BaIrV2O8 (P-3) / r2SCAN / m*_DOS (electrons) 16 m_0 / effective conduction band density of states (300 K) 1.6e+21 cm⁻³ / splitting between the lowest CB and the next like-spin CB 1.65 eV / mh* 5.0 m_0 / hole density-of-states effective mass 10 m_0 / valence-band effective DOS at 300 K 8.5e+20 cm⁻³
magnesium platinum molybdenum oxide MgPtMoO6 (#13) / r2SCAN / average volume per atom 10.8 A^3/atom
rhenium osmium carbide Re2OsC (#187) / r2SCAN / mass per unit volume 19.61 g/cm3 / E_hull (compound itself excluded from the hull) 34 meV/atom / E_coh 7.75 eV atom⁻¹ / electronic density of states at the Fermi level N(EF) 0.38 per eV per atom
vanadium niobium nitride V3NbN4 (#25), on the lattice of Ta3NbN4 / HSE06 / DOS within ~0.2 eV of EF 0.060 states/eV per atom
Pb2SiGe3 (P3m1) / optB88-vdW / average volume per atom 29.7 A^3/atom
intermetallic Ba2IrZn (#160) / the Boltzmann equation for a metal (on r²SCAN's electron-phonon coupling, with PBEsol's spin-orbit correction) / r2SCAN electron mean free path at 300 K, including any spin-orbit correction 4.4 nm / phonon-limited electrical resistivity at 300 K (r2SCAN, including any spin-orbit correction) 57.46 micro-ohm cm / 300 K resistivity of 8-nm-wide square nanowires from r2SCAN, corrected for spin-orbit interaction where applicable 69.4 micro-ohm cm / Drude relaxation time at 300 K 10.4 fs / resistivity anisotropy ρ_max/ρ_min (r2SCAN, with any spin-orbit correction) 1.03 / r2SCAN electron-phonon resistivity at 300 K in the lowest-resistivity direction, including any SOC correction 56.47 micro-ohm cm
InScAuAgO4 (#11) / HSE06 / net spin moment 0.00 μB/atom
strontium tantalum copper arsenide SrTaCu2As3 (#62) / r²SCAN+rVV10 / mass per unit volume 7.76 g/cm3 / E_hull (compound itself excluded from the hull) 43 meV/atom / E_coh 4.57 eV atom⁻¹ / electronic density of states at the Fermi level N(EF) 0.16 per eV per atom
LaIr2GeP (P4/nmm), (100) surface, 4.1 Å film / HISS+SOC (remark: doubtful: it includes the strain energy of another functional's geometry) / surface energy σ 1.38 J m-2
manganese iron zinc nitride Mn4FeZnN2 (#187) / r2SCAN / average Bader volume per Mn atom 10.5 Å^3 / average Bader volume per Fe atom 14.6 Å^3 / average Bader volume per Zn atom 15.6 Å^3 / average Bader volume per N atom 9.5 Å^3
tetragonal CoLa2O4 (#139) / r²SCAN+DMFT at 600 K with no U on the anions / DMFT absorption onset (α = 5 μm⁻¹) in the insulating state 3.4 eV / α_sol (200 nm insulator film, DMFT) 20 % / α(633 nm) from DMFT 0.7 per μm / DMFT reflectance at 633 nm 17 %
scandium iron phosphide ScFe4P2 (#136) / r2SCAN / average volume per atom 13.1 A^3/atom
InPuO4(OH)2 (P-1) / r²SCAN+U / energy above the hull (EAH) 143 meV/atom / mass per unit volume 6.57 g/cm3
AgInGeTe4 (I-4) / r²SCAN and r²SCAN+rVV10 (remark: signs depend on the cell's orientation) / clamped-ion electro-optic coefficient r41 -7.41 pm/V / clamped-ion electro-optic coefficient r63 -7.45 pm/V / clamped-ion electro-optic coefficient r51 4.15 pm/V / clamped-ion electro-optic coefficient r13 4.18 pm/V
RbMg3CdSb3 (Pmm2) / r²SCAN+rVV10 / shear modulus 13.7 GPa / Young modulus 35.0 GPa / lateral contraction ratio ν 0.28 / mass per unit volume 4.30 g/cm3 / inverse volume compressibility 25.2 GPa / universal anisotropy index A^U 1.5
TmH3 (P-3c1) / r²SCAN+SOC (remark: The undoped crystal's own electrons and holes change the coefficient by 10 μV/K or more up to 10¹⁹ per cm³ at 300 K, up to 10²⁰ at 600 K and up to 10²⁰ at 900 K, and the second set's often at heavier doping and lower temperature too. Those values hang on the gap, and on giving electrons and holes the same relaxation time. r2SCAN can close a real gap. In the DFT code and without spin-orbit coupling, HSE06 gives these bands a gap of 0.12 eV) / ratio of a-axis electrical conductivity to relaxation time at 300 K without doping 3.7 ×10¹⁸ per Ω m s / ratio of a-axis electrical conductivity to relaxation time at 600 K without doping 5.4 ×10¹⁸ per Ω m s / ratio of a-axis electrical conductivity to relaxation time at 900 K without doping 7.3 ×10¹⁸ per Ω m s / intrinsic c-axis conductivity per unit relaxation time (σc/τ) at T = 300 K 3.6 ×10¹⁸ per Ω m s / intrinsic c-axis conductivity per unit relaxation time (σc/τ) at T = 600 K 5.4 ×10¹⁸ per Ω m s / intrinsic c-axis conductivity per unit relaxation time (σc/τ) at T = 900 K 7.2 ×10¹⁸ per Ω m s